Simulation summary

Formula, Symmetry, Case, Method, Remark, Result, measured
"non-crystalline CH (atomic ratio C:H = 94:6, 3.468 g/cc)", -, -, r²SCAN+rVV10, a learned potential made the glass; the glass is under strong stress, vibrational entropy (300 K) 0.324 k_B per atom; zero-point vibrational energy (ZPVE) 194 meV/atom, -
Sr, Im-3m, -, DFT-r2SCAN, -, mean linear expansion coefficient α at room temperature 25.98 10⁻⁶/K; Grüneisen constant γ at room temperature 1.085; heat capacity at room temperature under constant pressure 26.34 J/(mol K); entropy at 298.15 K 55.76 J/(mol K), "Sr (Fm-3m): linear thermal expansion coefficient 23 10⁻⁶/K, Grüneisen parameter 1, standard entropy 52 J/(mol K) (298 K); Sr (fcc, Fm-3m): heat capacity 26.4 J/(mol K)"
Ru2HfSi, Fm-3m, -, DFT-r2SCAN, -, vibrational contribution to the entropy at 50 K 6.0 J/(mol K); vibrational contribution to the entropy at 100 K 28.8 J/(mol K); vibrational contribution to the entropy at 200 K 76.4 J/(mol K); vibrational contribution to the entropy at 298 K 111.6 J/(mol K); vibrational contribution to the entropy at 600 K 178.0 J/(mol K); vibrational contribution to the entropy at 1000 K 228.4 J/(mol K), -
Fe5Zn2Si, Cmmm, -, PBEsol+DMFT, not the ground state, linear specific heat coefficient γ 130.96 mJ/(mol K²), -
Y3Pd3Cu, Imm2, -, DFT-r2SCAN, -, energy above the convex hull 55 meV/atom; cohesive energy E_c 4.82 eV/atom; DOS at E_F 0.47 per eV per atom; band-structure Sommerfeld coefficient γ_band 7.70 mJ/(mol K²); mass per unit volume 7.26 g/cm³, -
SrHfO3 (strontium hafnium oxide), Pnma, -, "r²SCAN, harmonic, at constant volume", -, "C_v (r2SCAN, harmonic, T = 298 K) 102.0 J/(mol K)", heat capacity 103.9 J/(mol K) (300 K)
W4Ir5Zn, P4/mmm, -, DFT-r2SCAN, -, energy above the convex hull 6 meV/atom; cohesive energy E_c 7.21 eV/atom; DOS at E_F 0.41 per eV per atom; band-structure Sommerfeld coefficient γ_band 9.6 mJ/(mol K²); mass per unit volume 19.97 g/cm³; formation energy E_f calculated with spin–orbit coupling (SOC) -0.295 eV/atom, -
CaZrCo2, P4/mmm, on the lattice of CaZrIr2, PBEsol+DMFT, -, linear specific heat coefficient γ 17.048 mJ/(mol K²), -
SrAs2O6, P-31m, -, DFT-r2SCAN, -, heat capacity at 50 K and constant volume 20.7 J/(mol K); heat capacity at 100 K and constant volume 55.8 J/(mol K); heat capacity at 200 K and constant volume 117.0 J/(mol K); heat capacity at 298 K and constant volume 156.6 J/(mol K); heat capacity at 600 K and constant volume 202.5 J/(mol K); heat capacity at 1000 K and constant volume 216.0 J/(mol K), -
HfNbAu, P4/nmm, -, PBEsol+DMFT, -, linear specific heat coefficient γ 6.219 mJ/(mol K²), -
La5Au2In, I4/mcm, -, DFT-r2SCAN, -, energy above the convex hull 12 meV/atom; cohesive energy E_c 4.25 eV/atom; DOS at E_F 0.96 per eV per atom; band-structure Sommerfeld coefficient γ_band 18.16 mJ/(mol K²); mass per unit volume 8.00 g/cm³; formation energy E_f calculated with spin–orbit coupling (SOC) -0.658 eV/atom, -
MgTi4Co5, P4/mmm, -, DFT-r2SCAN, -, energy above the convex hull 11 meV/atom; cohesive energy E_c 4.73 eV/atom; DOS at E_F 0.45 per eV per atom; band-structure Sommerfeld coefficient γ_band 10.7 mJ/(mol K²); mass per unit volume 6.30 g/cm³, -